Calculated properties

SrSc2HfO6 (space group R-3) / GGA-PBEsol / calculated smallest direct gap 4.497 eV
ZnPd2Hf (space group Fm-3m, cubic) / r²SCAN / shear modulus 33.9 GPa / Young's modulus 95.3 GPa / Poisson ratio 0.40 / density 11.8 g/cm³ / hydrostatic bulk modulus 165 GPa / universal anisotropy index 2.4
SnY6As3S2 (space group C2/m, monoclinic) / r²SCAN / elastic constant (C46) -6.8 GPa
Co5In (space group Cmmm) / r²SCAN / reflectance (450 nm) 50 % / reflectance (550 nm) 61 % / reflectance (633 nm) 67 % / reflectance (650 nm) 67 %
GaAu2Sc3 (space group P4/mmm, tetragonal) / r²SCAN / density of states within about 0.2 eV of the Fermi level 0.557 states/eV per atom / shear modulus (Hill average) 41.56 GPa / Young's modulus (Hill average) 110.0 GPa / elastic constant C11 138.3 GPa / elastic constant C12 84.75 GPa / elastic constant C13 87.64 GPa
1T'-tantalum(IV) telluride (space group C2/m, monoclinic) / r2SCAN+rVV10 / elastic constant (C46) 16.8 GPa
ScCuSrSe3 (space group P21/m, monoclinic) / r²SCAN / mean longitudinal polar phonon 28 meV
MoV2B4 (space group Immm, orthorhombic) / r²SCAN / shear modulus 234 GPa / Young's modulus 558 GPa / Poisson ratio 0.19 / density 6.47 g/cm³ / hydrostatic bulk modulus 304 GPa / universal anisotropy index 0.06